DFT results

beta-Sr2SiO4 / DFT-HSE06 / smallest vertical energy difference, up to 5 eV, between the electron band and the next band near the conduction band edge in HSE06 1.03 eV